Formula & Space group & Case & Theory & Remark & Formation energy with Fermi level in mid gap [eV] \\
\hline
DyPS4 & I41/acd & Ca on Dy's site, site 8a at 0 0.25 0.38, in the growth that favours it most & r2SCAN with HSE06 band edges & further charges may be stable & -0.13 \\
Mg$_2$PN$_3$ & Cmc2$_1$ & point defect Al$_{\mathrm{Mg}}$, optimal growth conditions for forming the defect & r2SCAN with HSE06 band edges & further charges may be stable & 0.86 \\
ordered CdTe$_{0.75}$Se$_{0.25}$ & R3m & point defect Te$_{\mathrm{Se}}$, optimal growth conditions for forming the defect & r2SCAN+rVV10 with HSE06 band edges & Its formation energy is below zero at every Fermi level, so either the crystal takes up this defect in bulk, or a competing phase that would limit it isn't listed & -0.11 \\
BaGaF5 & P212121 & interstitial H, in the growth that favours it most & r2SCAN with HSE06 band edges & - & 0.57 \\
BaCaMgSbP & Cmc2$_1$ & point defect C$_{\mathrm{P}}$, optimal growth conditions for forming the defect & r2SCAN+rVV10 with HSE06 band edges & - & 2.25 \\
ScAlO$_3$ perovskite & Pnma & point defect Mg$_{\mathrm{Al}}$, optimal growth conditions for forming the defect & r2SCAN with HSE06 band edges & further charges may be stable & 0.03 \\
RbH$_2$PO$_3$ & P2$_1$/c & point defect Vac$_{\mathrm{Rb}}$, Wyckoff position 4e at (0.4, 0.24, 0.49), chemical potentials fixed by the host's decomposition products & r2SCAN with HSE06 band edges & further charges may be stable & 1.31 \\
Sr$_2$RhTaO$_6$ & I4/m & point defect H$_{\mathrm{i}}$, optimal growth conditions for forming the defect & r2SCAN with HSE06 band edges & - & 1.41 \\
TiSn$_2$O$_4$ & P4$_2$/mbc & vanadium on the titanium site, optimal growth conditions for forming the defect & r2SCAN with HSE06 band edges & - & 0.10 \\
RbYO$_2$ & R-3m & point defect Vac$_{\mathrm{Rb}}$, optimal growth conditions for forming the defect & r2SCAN with HSE06 band edges & further charges may be stable & -0.25 \\
La2(SeO3)3 & Pnma & O vacancy, site 8d at 0.07 0.04 0.85, in the growth that favours it most & r2SCAN with HSE06 band edges & further charges may be stable & 0.76 \\
Mg2VN3 & Cmc21 & Mg on V's site, in the growth that favours it most & r2SCAN with HSE06 band edges & - & 4.54 \\
AsP$_5$ & Cm & point defect Se$_{\mathrm{P}}$, 2a site (0.26, 0, 0.14), most favorable growth conditions for the defect & r2SCAN+rVV10 with HSE06 band edges & - & 1.01 \\
ordered BeSiAs$_{1.5}$P$_{0.5}$ & C2 & point defect O$_{\mathrm{As}}$, 2a site (0, 0.24, 0), most favorable growth conditions for the defect & r2SCAN with HSE06 band edges & - & 3.29 \\
ThOSe & P4/nmm & point defect Vac$_{\mathrm{Th}}$, optimal growth conditions for forming the defect & r2SCAN with HSE06 band edges & further charges may be stable & 2.30 \\
Dy$_2$OS$_2$ & Pnma & point defect Dy$_{\mathrm{i}}$, optimal growth conditions for forming the defect & r2SCAN with HSE06 band edges & - & 1.92 \\
ordered Mg$_{0.5}$Hg$_{0.5}$SnP$_2$ & I-4 & point defect Vac$_{\mathrm{Sn}}$, Wyckoff 2d, x = 0, y = 0.5, z = 0.75, most favourable chemical potentials for this defect & r2SCAN+rVV10 with HSE06 band edges & - & 1.78 \\
KInBr$_3$ & P-3 & point defect Se$_{\mathrm{Br}}$, 6g position, fractional coordinates 0.09, 0.39, 0.12, growth environment where the defect forms most readily & r2SCAN+rVV10 with HSE06 band edges & - & 1.15 \\
Ag$_2$SO$_3$ & P2$_1$/c & point defect O$_{\mathrm{i}}$, optimal growth conditions for forming the defect & r2SCAN with HSE06 band edges & further charges may be stable & -0.09 \\
AgCuGeSe3 & Cc & Al on Ge's site, in the growth that favours it most & r2SCAN with HSE06 band edges & - & 0.54 \\
BaPt$_2$P$_3$ & P2$_1$/c & point defect Vac$_{\mathrm{P}}$, 4e site at (0.07, 0.12, 0.57), most favorable growth conditions for the defect & r2SCAN with HSE06 band edges & further charges may be stable & 1.76 \\
sillimanite (Al$_2$SiO$_5$) & Pnma & point defect Ti$_{\mathrm{Al}}$, growth environment most conducive to this defect, lattice site 4c (0.15, 0.25, 0.36) & r2SCAN with HSE06 band edges & - & 0.42 \\
ordered In$_{0.125}$Al$_{0.875}$N & Cm & point defect H$_{\mathrm{i}}$, optimal growth conditions for forming the defect & r2SCAN with HSE06 band edges & - & 1.35 \\
BiScO$_3$ & R3c & point defect O$_{\mathrm{i}}$, optimal growth conditions for forming the defect & r2SCAN with HSE06 band edges & further charges may be stable & 1.02 \\
Ba$_3$Sr$_4$O$_7$ & Immm & point defect Vac$_{\mathrm{Sr}}$, 4i site at (0, 0, 0.43), under the growth conditions most favorable for the defect & r2SCAN with HSE06 band edges & further charges may be stable & -0.48 \\
AgHg$_2$BS$_4$ & Pmn2$_1$ & point defect F$_{\mathrm{S}}$, 4b lattice site, (x, y, z) = (0.21, 0.68, 0.58), growth limit where this defect forms most easily & r2SCAN with HSE06 band edges & - & 0.52 \\
Na2PdP2O7 & C2/c & Pd vacancy, in the growth that favours it most & r2SCAN with HSE06 band edges & further charges may be stable & 2.13 \\
Mg3HgSe4 & P-43m & F on Se's site, in the growth that favours it most & r2SCAN+rVV10 with HSE06 band edges & - & 1.39 \\
ordered AlAs$_{0.5}$P$_{0.5}$ & P-4m2 & point defect Vac$_{\mathrm{Al}}$, optimal growth conditions for forming the defect & r2SCAN with HSE06 band edges & further charges may be stable & 3.57 \\
Sr$_4$BiI$_5$ & C2/m & point defect Bi$_{\mathrm{i}}$, optimal growth conditions for forming the defect & r2SCAN+rVV10 with HSE06 band edges & further charges may be stable & 1.82 \\
SrLu2O4 & Pnma & O vacancy, site 4c at 0.48 0.25 0.28, in the growth that favours it most & r2SCAN with HSE06 band edges & further charges may be stable & -0.48 \\
K$_6$Na$_3$GaSb$_4$ & P6$_3$/mmc & point defect Na$_{\mathrm{K}}$, optimal growth conditions for forming the defect & r2SCAN+rVV10 with HSE06 band edges & further charges may be stable & 0.17 \\